First-principles data

Sc$_4$AsTe$_3$ (space group I4/mmm, #139) by DFT-r2SCAN => wavelength (dip in reflectance) 670 nm, reflectance (dip in reflectance) 18 %
BaHf$_3$N$_4$ (space group P6$_3$/mmc, #194) by DFT-r2SCAN => wavelength (dip in reflectance) 500 nm, reflectance (dip in reflectance) 6 %
Ca$_2$Zn$_4$Ga$_3$Sn (space group P-4m2, #115) by DFT-r2SCAN => wavelength (dip in reflectance) 600 nm, reflectance (dip in reflectance) 54 %
LaPd$_2$Ge$_2$ (space group I4/mmm, #139) by DFT-r2SCAN => wavelength (dip in reflectance) 400 nm, reflectance (dip in reflectance) 33 %
Sc$_3$AgAl$_3$Si$_2$ (space group P-62m, #189) by DFT-r2SCAN => wavelength (dip in reflectance) 390 nm, reflectance (dip in reflectance) 47 %
Sc$_5$CuAu$_4$ (space group P4/mmm, #123) by DFT-r2SCAN => wavelength (dip in reflectance) 500 nm, reflectance (dip in reflectance) 24 %
NbNi$_4$Ag (space group F-43m, #216) by DFT-r2SCAN => wavelength (dip in reflectance) 550 nm, reflectance (dip in reflectance) 57 %
Ba$_2$RhZnN (space group P4/mmm, #123) by r2SCAN+rVV10 => wavelength (dip in reflectance) 700 nm, reflectance (dip in reflectance) 45 %
SrCu$_4$Al$_6$ (space group P-6m2, #187) by DFT-r2SCAN => wavelength (dip in reflectance) 490 nm, reflectance (dip in reflectance) 62 %
CaNbO$_3$ (space group R3c, #161) by DFT-r2SCAN => wavelength (dip in reflectance) 520 nm, reflectance (dip in reflectance) 1 %
NaPtCd$_2$ (space group Fm-3m, #225) by DFT-r2SCAN => wavelength (dip in reflectance) 480 nm, reflectance (dip in reflectance) 47 %
YAu2Zn2Ga2 (space group R-3m) by DFT-r2SCAN => wavelength (dip in reflectance) 500 nm, reflectance (dip in reflectance) 47 %
tetragonal Y2RuF2 (space group No. 139) by DFT-r2SCAN => wavelength (dip in reflectance) 420 nm, reflectance (dip in reflectance) 29 %
HgSnAs$_2$ (space group I-42d, #122) by r2SCAN+rVV10 => wavelength (dip in reflectance) 550 nm, reflectance (dip in reflectance) 36 %
LuTiSi (space group P4/nmm, #129) by DFT-r2SCAN => wavelength (dip in reflectance) 690 nm, reflectance (dip in reflectance) 42 %
CePuAs$_2$ (space group P4/mmm, #123) by r2SCAN+rVV10 => wavelength (dip in reflectance) 410 nm, reflectance (dip in reflectance) 33 %